[an independent-particle absorption spectrum (r2SCAN, shifted to HSE06's gap)] CuGaSnSe4 (I-4): long-wavelength birefringence in the independent-particle approximation = 0.017, polarization anisotropy of the absorption onset = 0.04 eV, static refractive index in the independent-particle approximation = 2.88, IPA optical dielectric constant = 8.28, theoretical blueshift of the optical absorption onset from the electronic band gap = 0.05 eV
[r2SCAN+U with independent particles and r2SCAN+U's gap, at long wavelengths] Dy2VO5 (P21/c): long-wavelength birefringence in the independent-particle approximation = 0.159, static refractive index in the independent-particle approximation = 2.11